BaPt₂Sb (#166)
functional: r2SCAN+rVV10
cell volume V (hexagonal axes, 12 atoms): 303.1 Å³
volume per atom: 25.26 Å³

Li3Mn2CoP3 (P4/nmm)
functional: DFT-r2SCAN
cell volume V (Z = 2): 273.2 Å³

o-Ni₄B₃
functional: DFT-PBEsol
cell volume V: 228.8 Å³
number of atoms in the cell: 28
volume per atom: 8.170 Å³

Ru₂PtCuAl₂ (#99)
functional: DFT-PBE
remark: not the ground state
cell volume V (6 atoms): 82.77 Å³

Ba₃SnN (#194)
functional: DFT-r2SCAN
cell volume V (Z = 2): 346.1 Å³

YPd₂AgGa₂ (#164)
functional: DFT-r2SCAN
cell volume V: 107.3 Å³
number of formula units Z: 1

CsSiI₃ (#160)
functional: r2SCAN+rVV10
cell volume V (hexagonal axes, Z = 3): 611.1 Å³

CdHg4Se2Te3 (I-4m2)
functional: SevenNet-l3i5 (machine-learned potential)
cell volume V: 687.8 Å³
number of formula units Z: 2

cinnabar-type CdTe (P3121)
functional: DFT-r2SCAN
cell volume V (Z = 3): 188.7 Å³

β-quartz silica
functional: PET-OMat-S (machine-learned potential)
cell volume V: 126.2 Å³
number of atoms in the cell: 9

ordered Cs₀.₂₅K₀.₂₅Na₀.₅MgBi (#107)
functional: DFT (LDA)
cell volume V: 762.2 Å³
number of atoms in the cell: 24
volume per atom: 31.76 Å³

La₂MgPd₄Sn₃ (#115)
functional: DFT-r2SCAN
cell volume V (10 atoms): 224.9 Å³
volume per atom: 22.49 Å³

NbSi₅C₆ (#156)
functional: DFT-PBEsol
cell volume V: 131.2 Å³
number of formula units Z: 1

CaAg₂(CO₃)₂ (#148)
functional: DFT-r2SCAN
cell volume V (hexagonal axes): 412.8 Å³
number of formula units Z: 3

FeScGeSe₅ (#2)
functional: r2SCAN+rVV10
cell volume V (32 atoms): 834.2 Å³

CuNbO₃F (#2)
functional: DFT-r2SCAN
cell volume V (12 atoms): 138.7 Å³

KCuThSe₃ (#63)
functional: DFT-r2SCAN
cell volume V (24 atoms): 670.1 Å³

In₃GaP₂As₂ (#6)
functional: DFT-PBE
cell volume V: 214.3 Å³
number of formula units Z: 1
volume per atom: 26.79 Å³

ordered Mg₀.₂Zn₀.₈Cu (#123)
functional: DFT-r2SCAN
cell volume V: 129.6 Å³
number of atoms in the cell: 10
volume per atom: 12.96 Å³

ordered TaPtIn₀.₇₅Ga₀.₂₅ (#215)
functional: r2SCAN+rVV10
cell volume V: 233.0 Å³
number of atoms in the cell: 12

LaCu₃Rh₄O₁₂ (#204)
functional: DFT-r2SCAN
cell volume V: 413.2 Å³
number of atoms in the cell: 40

Al12Sb3PAs8 (Cm)
functional: PET-OMAD-S (machine-learned potential)
cell volume V: 1156 Å³
number of formula units Z: 2

Ta₇W (#200)
functional: DFT-r2SCAN
cell volume V: 144.9 Å³
number of formula units Z: 1
volume per atom: 18.11 Å³

Cu₃AsS₄ (#31)
functional: r2SCAN+rVV10
cell volume V: 285.4 Å³
number of atoms in the cell: 16

K₂AuAs (#63)
functional: PET-OMAD-S+D3(BJ) (machine-learned potential)
cell volume V (Z = 4): 419.5 Å³

Fr2K4I4BrCl (Cm)
functional: DFT-r2SCAN
cell volume V (24 atoms): 1100 Å³

LuBa₂Cu₃O₆ (#123)
functional: DFT-r2SCAN
cell volume V: 174.3 Å³
number of formula units Z: 1

BiSb₃S₈ (#8)
functional: HSE06+D3
cell volume V (24 atoms): 580.7 Å³

Sc2Nb3VN6 (P63/mcm)
functional: DFT-PBEsol
cell volume V: 246.7 Å³
number of atoms in the cell: 24

Cu₃SbTeSe₃ (#8)
functional: PET-OMAD-S (machine-learned potential)
cell volume V (16 atoms): 373.6 Å³
volume per atom: 23.35 Å³

Pd₇BiAs₂ (#139)
functional: DFT-r2SCAN
cell volume V: 340.8 Å³
number of atoms in the cell: 20

cubic tantalum carbide
functional: DFT (LDA)
cell volume V: 86.64 Å³
number of formula units Z: 4